Computed values

With r2SCAN meta-GGA, we obtain for CoNiSi in No. 62 a magnon band width of 187 meV.